Calculated properties

Within DFT (r2SCAN), Bi₂Ca₂O₂S₃ (C2/m, #12) is found to have a mean Bader basin volume (Ca) of 13.5 Å³, a mean Bader basin volume (Bi) of 21.5 Å³, a mean Bader basin volume (O) of 16.7 Å³ and a mean Bader basin volume (S) of 31.0 Å³. TlSbTeSe (R3m) was studied in r2SCAN+rVV10, where its mean Bader basin volume (Tl) equals 30.8 Å³, its mean Bader basin volume (Sb) equals 24.2 Å³, its mean Bader basin volume (Te) equals 38.0 Å³ and its mean Bader basin volume (Se) equals 30.4 Å³. Within r2SCAN+rVV10, C₁₇H₁₅N₃OS (P1̄, #2) is found to have a mean Bader basin volume (C) of 9.7 Å³, a mean Bader basin volume (H) of 6.3 Å³, a mean Bader basin volume (O) of 13.2 Å³, a mean Bader basin volume (N) of 13.1 Å³ and a mean Bader basin volume (S) of 25.6 Å³. Cl₃H₃NSc (P1̄, #2) was studied in r2SCAN+rVV10, where its mean Bader basin volume (Sc) equals 9.5 Å³, its mean Bader basin volume (N) equals 16.6 Å³, its mean Bader basin volume (H) equals 3.7 Å³ and its mean Bader basin volume (Cl) equals 31.7 Å³. FrAgCu2Se2 (C2/m) was studied in r2SCAN+rVV10, where its mean Bader basin volume (Fr) equals 44.2 Å³, its mean Bader basin volume (Ag) equals 28.5 Å³, its mean Bader basin volume (Cu) equals 19.7 Å³ and its mean Bader basin volume (Se) equals 35.8 Å³. Within DFT (r2SCAN), NbO₈P₂Sr (C2/m, #12) is found to have a mean Bader basin volume (Sr) of 17.9 Å³, a mean Bader basin volume (Nb) of 10.5 Å³, a mean Bader basin volume (P) of 2.8 Å³ and a mean Bader basin volume (O) of 16.0 Å³. Within r2SCAN+rVV10, CeLaRb₂Te₄ (P2/m, #10) is found to have a mean Bader basin volume (Rb) of 30.2 Å³, a mean Bader basin volume (La) of 23.9 Å³, a mean Bader basin volume (Ce) of 23.3 Å³ and a mean Bader basin volume (Te) of 53.3 Å³. CaCuSn₂ (P2₁/m, #11) was studied in DFT (r2SCAN), where its mean Bader basin volume (Ca) equals 15.5 Å³, its mean Bader basin volume (Cu) equals 18.6 Å³ and its mean Bader basin volume (Sn) equals 30.8 Å³. Within r2SCAN+rVV10, O₈SV₂ (Pnma, #62) is found to have a mean Bader basin volume (V) of 7.2 Å³, a mean Bader basin volume (S) of 3.6 Å³ and a mean Bader basin volume (O) of 15.8 Å³. Within r2SCAN+rVV10, BeCs₂HfS₄ (Fddd, #70) is found to have a mean Bader basin volume (Cs) of 39.6 Å³, a mean Bader basin volume (Be) of 2.1 Å³, a mean Bader basin volume (Hf) of 14.4 Å³ and a mean Bader basin volume (S) of 37.1 Å³. CH3CeO7S (P41) was studied in r2SCAN+U, where its mean Bader basin volume (Ce) equals 17.4 Å³, its mean Bader basin volume (H) equals 3.1 Å³, its mean Bader basin volume (C) equals 6.4 Å³, its mean Bader basin volume (S) equals 3.4 Å³ and its mean Bader basin volume (O) equals 15.3 Å³. Within r2SCAN+rVV10, GeSe₃Sr (C2/m, #12) is found to have a mean Bader basin volume (Sr) of 20.6 Å³, a mean Bader basin volume (Ge) of 15.4 Å³ and a mean Bader basin volume (Se) of 33.8 Å³. Within r2SCAN+rVV10, Br₃CsHg (P3₁21, #152) is found to have a mean Bader basin volume (Cs) of 41.1 Å³, a mean Bader basin volume (Hg) of 22.1 Å³ and a mean Bader basin volume (Br) of 38.7 Å³. Within DFT (r2SCAN), NaPdH2 (P4/mmm) is found to have a mean Bader basin volume (Na) of 8.2 Å³, a mean Bader basin volume (Pd) of 22.5 Å³ and a mean Bader basin volume (H) of 6.2 Å³. Sr2InAl3 (Cm) was studied in DFT (r2SCAN), where its mean Bader basin volume (Sr) equals 20.7 Å³, its mean Bader basin volume (In) equals 35.4 Å³ and its mean Bader basin volume (Al) equals 26.8 Å³. Within DFT (r2SCAN), B₂PRu₅Ta₂ (P4/mbm, #127) is found to have a mean Bader basin volume (Ta) of 12.6 Å³, a mean Bader basin volume (Ru) of 14.3 Å³, a mean Bader basin volume (B) of 7.2 Å³ and a mean Bader basin volume (P) of 12.4 Å³.